DFT results

1. K$_{2}$Mg$_{3}$SiP$_{4}$ (C222, No. 21): PET-OMat-S (machine-learned potential) volume 24.7 A^3/atom
2. Cu$_{2}$SBr$_{2}$ (C2/m, No. 12): r²SCAN sulfur electric field gradient (V$_{zz}$) 16.7 ×10²¹ V/m², S-site field-gradient asymmetry parameter 0.25, S quadrupolar coupling constant C$_{Q}$ (absolute value) 28.1 MHz, highest-frequency S NQR line 14.2 MHz
3. ordered Mg$_{1.5}$Zn$_{0.5}$Pt (Pnma, No. 62): r²SCAN zinc electric field gradient (V$_{zz}$) -5.03 ×10²¹ V/m², Zn-site field-gradient asymmetry parameter 0.64, Zn quadrupolar coupling constant C$_{Q}$ (absolute value) 14.8 MHz, highest-frequency Zn NQR line 4.17 MHz
4. K2NiF4-type Sr$_{2}$SnO$_{4}$ (I4/mmm, No. 139): r²SCAN average electron effective mass 0.36 m_0
5. Ti$_{4}$ON$_{4}$ (I4/mmm, No. 139), double counting: following, bands: r2scan, kelvin: 600, wavelength: 633: r2SCAN+DMFT at 600 K with no U on the anions energy gap of the paramagnetic phase in the DMFT optical-response calculation 0.0 eV, R(633 nm) from DMFT 18 %, α$_{DMFT}$(λ = 633 nm) 16.8 per μm, ∫σ$_{DMFT}$(ω)dω/∫σ$_{band}$(ω)dω for ħω below 0.5 eV 91 %, DMFT solar absorptance of a flat metal surface 56 %, daylight transmittance at a film thickness of 10 nm from dynamical mean-field theory 72 %
6. Zr$_{5}$Pb$_{3}$ (P6$_{3}$/mcm, No. 193), (0001) slab: the study of a molecule's splitting in DFT (r2SCAN, on a path from the gas that only a learned potential relaxed) (remark: on (0001)) activation barrier E$_{a}$ for dissociative adsorption of H$_{2}$(g) calculated with the r2SCAN functional 0 eV
7. GeSe3 (P43): r²SCAN volume 27.9 A^3/atom
8. beta-Cs$_{2}$I$_{4}$O$_{11}$, point defect V$_{O}$, 4e (0.4, 0.03, 0.61), μ$_{i}$ from equilibrium with the host's decomposition phases: r2SCAN with HSE06 band edges (remark: further charges may be stable) formation energy at the VBM for charge state +2 -2.12 eV, formation energy at the VBM for charge state +1 0.12 eV, formation energy at the VBM for charge state 0 1.68 eV
9. IrSbTe (P2$_{1}$3, No. 198), point defect V$_{Sb}$: r2SCAN with HSE06 band edges (remark: further charges may be stable) number of unpaired electrons (q = +1) 0.00, number of unpaired electrons (q = 0) 1, number of unpaired electrons (q = -1) 0.00
10. RbZn$_{4}$(BO$_{3}$)$_{3}$ (P2/c, No. 13): r²SCAN mean net atomic charge of Rb from Bader analysis 0.89 e, mean net atomic charge of Zn from Bader analysis 1.35 e, mean net atomic charge of B from Bader analysis 2.41 e, mean net atomic charge of O from Bader analysis -1.51 e
11. TaVB$_{3}$ (Cmcm, No. 63): r²SCAN shear modulus of elasticity 236 GPa, Young's modulus E 563 GPa
12. VAu (P4/nmm, No. 129): r²SCAN magnetic moment per atom 0.45 μB per atom
13. BaCuN (C2/c, No. 15): r2SCAN+SOC (remark: The undoped crystal's own electrons and holes change the coefficient by 10 μV/K or more up to 10²⁰ per cm³ at 300 K, up to 10²⁰ at 600 K and up to 10²¹ at 900 K, and the second set's often at heavier doping and lower temperature too. Those values, of which some even have their sign reversed, hang on the gap, and on giving electrons and holes the same relaxation time. r2SCAN can close a real gap. HSE06 gives these bands a gap of 0.55 eV) relaxation-time-normalized conductivity at 300 K (undoped, third-highest principal value) 0.97 ×10¹⁸ per Ω m s, relaxation-time-normalized conductivity at 600 K (undoped, third-highest principal value) 2.5 ×10¹⁸ per Ω m s, relaxation-time-normalized conductivity at 900 K (undoped, third-highest principal value) 4.6 ×10¹⁸ per Ω m s
14. In$_{8}$GaSn$_{6}$ (R$\bar{3}$, No. 148): r²SCAN interband imaginary permittivity ε″ at 3 eV 9.5, interband imaginary permittivity ε″ at 5 eV 1.9
15. Y8Pt3Te4Se (R-3m): r2SCAN+rVV10 shear modulus of elasticity 32.4 GPa, Young's modulus E 84.4 GPa, Poisson's ratio (μ) 0.30, crystal density 7.29 g/cm3, bulk modulus under hydrostatic loading 70.3 GPa, Ranganathan–Ostoja-Starzewski anisotropy index 0.69
16. ordered Hg$_{0.5}$Cd$_{0.25}$Zn$_{0.25}$S (I$\bar{4}$2m, No. 121), (110) slab, top layer CdZnS$_{2}$, then S, from the bulk band edges: HSE06 surface EA 4.90 eV
17. RbTl$_{2}$ZnCl$_{5}$ (I4/mcm, No. 140): HSE06 computed bandgap 4.12 eV
18. Ag$_{7}$Zn$_{4}$Al (C2/m, No. 12): r²SCAN CIE 1976 lightness 86, CIELAB a* 3, CIELAB b* (+ yellow, − blue) 5, chroma C* 5
19. KCeI4 (C2/m): r2SCAN+rVV10 in-plane conduction-band effective mass 19 m_0, DOS effective mass m$_{d}$* of the conduction band 16 m_0, effective density of states in the conduction band at 300 K 1.7e+21 cm⁻³, splitting between the lowest CB and the next like-spin CB 0.01 eV, density-of-states mass m$_{d}$* for holes 27 m_0, effective valence band density of states (300 K) 3.4e+21 cm⁻³
20. MnPd$_{4}$Pt (Cmmm, No. 65): r²SCAN manganese electric field gradient (V$_{zz}$) -0.54 ×10²¹ V/m², Mn quadrupolar coupling constant C$_{Q}$ (absolute value) 4.28 MHz, highest-frequency Mn NQR line 1.28 MHz
21. Rh8AuB5 (C2/m): r²SCAN R(450 nm) 46 %, R(550 nm) 50 %, R(633 nm) 55 %, R(650 nm) 56 %
22. Na$_{2}$CaPuBr$_{8}$ (P2/m, No. 10): r2SCAN+rVV10 shifted to the HSE06 gap computed absorption threshold measured from the band-gap energy 0.04 eV, direct absorption onset at α = 10 μm⁻¹ 4.38 eV, direct-transition absorption coefficient α(589 nm) 6.0 per μm, theoretical maximum power conversion efficiency of a 0.5 μm thick solar cell from direct absorption 29.5 %
23. ScHf$_{2}$InN (P4/mmm, No. 123), face: (0 0 1): a learned potential, on slabs that it relaxed and DFT didn't area-weighted surface energy of the Wulff shape (MLIP-relaxed slabs, no DFT relaxation) 1.89 J/m², area fraction of the dominant facet family in the Wulff shape (MLIP-relaxed slabs, no DFT relaxation) 32 %, equilibrium morphology flatness from MLFF-optimised slabs without DFT re-optimisation 1.07, Wulff shape elongation (MLIP-relaxed slabs, no DFT relaxation) 1, equilibrium morphology sphericity (slabs optimised by ML potential, not by DFT) 0.95, Wulff area fraction of {001} from slabs relaxed with a machine-learned potential and not with DFT 16 %
24. ScZrTa$_{2}$C$_{4}$ (I4/mmm, No. 139): r²SCAN second-order elastic constant C$_{11}$ 562 GPa, second-order elastic constant C$_{12}$ 125 GPa, second-order elastic constant C$_{13}$ 116 GPa, second-order elastic constant C$_{33}$ 599 GPa, second-order elastic constant C$_{44}$ 201 GPa, second-order elastic constant C$_{66}$ 191 GPa
25. NiTi$_{2}$O$_{5}$ (Cmcm, No. 63), (001) slab, film thickness 4.9 Å: r2SCAN+rVV10 magnetic moment per atom 0.25 μB per atom
26. Fe$_{2}$Ru$_{3}$RhSn$_{2}$ (I$\bar{4}$2d, No. 122): r²SCAN bulk modulus 216 GPa
27. Ca$_{3}$Mg$_{2}$In$_{3}$ (Immm, No. 71): r²SCAN bulk modulus 37 GPa
28. alpha-SnO (P4/nmm), F on O's site next to interstitial H: HSE06 total magnetisation (charge state +2) 0 μB, total magnetisation (charge state 0) 0 μB
29. Sn$_{2}$GeSi$_{9}$ (Pmm2, No. 25), point defect Si$_{Ge}^{0}$, 48-atom supercell, referenced to the pure elements: MS-PBEl (remark: doubtful: it includes the strain energy of another functional's geometry) formation enthalpy -0.04 eV
30. NdAuSn (P6$_{3}$/mmc, No. 194): r²SCAN NN Au–Sn separation 2.70 angstrom, NN Nd–Au separation 3.37 angstrom
31. TlAg$_{2}$GaS$_{4}$ (I$\bar{4}$, No. 82): r²SCAN normalized first moment of the occupied Ga 4s projected density of states about the VBM -8.08 eV, gallium 4p occupation number per atom 1.7, sulfur 3p occupation number per atom 4.7, normalized first moment of the occupied S 3p projected density of states about the VBM -2.95 eV
32. MgTi$_{2}$O$_{4}$ (P1, No. 1): r2SCAN+U DOS effective mass m$_{d}$* of the conduction band 2.4 m_0, effective density of states in the conduction band at 300 K 9.1e+19 cm⁻³, splitting between the lowest CB and the next like-spin CB 0.07 eV, spin splitting between the conduction band edges 0.31 eV, m$_{h}$ 6.3 m_0, density-of-states mass m$_{d}$* for holes 5.7 m_0